Computed values

| compound | space group | case | functional | theoretical band gap [eV] |
|---|---|---|---|---|
| Sc3TaIr4 | I4/mmm | - | r2SCAN meta-GGA | 0.00 |
| Cu₅In | P6̄2m | - | r2SCAN+D3(BJ)-ATM | 0.00 |
| RbInSe | P2₁/m | - | WC | 0.00 |
| Ti₃Zr₂C₂N₃ | C2/m | - | vdW-DF-cx | 0.00 |
| Sr₂MgS₃ | Pnma | - | HSE06 hybrid DFT | 3.55 |
| Ca₃MgO₄ | Pmmm | - | HSE06 hybrid DFT | 5.63 |
| Pd₃Sn₂P | Cmc2₁ | - | r2SCAN meta-GGA | 0.00 |
| YPtAs | P6₃/mmc | - | r2SCAN meta-GGA | 0.00 |
| BaW₂O₆ | Cmcm | - | r2SCAN meta-GGA | 0.00 |
| ordered ZnS₀.₅Se₀.₂₅Te₀.₂₅ | Pm | -0.8% uniaxial strain parallel to [100] | DFT-LDA | 0.91 |
| Cs₂NaEuF₆ | Fm3̄m | - | HSE06 hybrid DFT | 5.21 |
| FrRb2VTe4 | I-42m | on the lattice of FrRb2TaTe4 | r2SCAN meta-GGA | 0.95 |
| Ba₄SnTeBr₂ | P2/m | - | r2SCAN+rVV10 | 0.00 |
| MgZrN₂ | R3̄m | - | sX-LDA | 1.76 |
| BaRu₂O₅ | Cmmm | - | r2SCAN meta-GGA | 0.30 |
| ordered Cd₀.₆Hg₀.₄Se | R3m | under biaxial strain of +1% in the (101̄0) plane, other dimensions fixed | PBEsol+D3(BJ) | 0.00 |